intermetallic Y$_{2}$Cu$_{4}$Zn$_{3}$Al [No. 115] | DFT (r2SCAN) | electric field gradient V$_{zz}$ at Y 3.85 ×10²¹ V/m² | electric field gradient asymmetry η at the yttrium nucleus 0.07 | electric field gradient V$_{zz}$ at Al -1.52 ×10²¹ V/m² | electric field gradient asymmetry η at the aluminum nucleus 0.00 | size of the Al NMR quadrupolar coupling C$_{Q}$ 5.38 MHz | frequency of the uppermost Al NQR line 1.62 MHz
intermetallic Sc$_{6}$NiRh$_{5}$ [No. 71] | DFT (r2SCAN) | electric field gradient V$_{zz}$ at Ni -0.32 ×10²¹ V/m² | electric field gradient asymmetry η at the nickel nucleus 0.23 | size of the Ni NMR quadrupolar coupling C$_{Q}$ 1.25 MHz | frequency of the uppermost Ni NQR line 0.632 MHz
Sr$_{2}$Co(SeO$_{3}$)$_{2}$Cl$_{2}$ [No. 14] | r²SCAN+U | electric field gradient V$_{zz}$ at Sr -5.16 ×10²¹ V/m² | electric field gradient asymmetry η at the strontium nucleus 0.71 | size of the Sr NMR quadrupolar coupling C$_{Q}$ 38.0 MHz | frequency of the uppermost Sr NQR line 6.07 MHz | electric field gradient V$_{zz}$ at Co -8.36 ×10²¹ V/m² | electric field gradient asymmetry η at the cobalt nucleus 0.98
intermetallic Ca$_{2}$PdBi$_{2}$ [No. 12] | r²SCAN+rVV10 | electric field gradient V$_{zz}$ at Pd 4.33 ×10²¹ V/m² | electric field gradient asymmetry η at the palladium nucleus 0.61 | size of the Pd NMR quadrupolar coupling C$_{Q}$ 69.0 MHz | frequency of the uppermost Pd NQR line 19.5 MHz